Calculated properties

With r2SCAN+U+rVV10, we obtain for Rb3Fe2Cl9 [No. 164] an effective mass of holes in the a–b plane of 2.2 m_e and a hole effective mass along c of 3.5 m_e.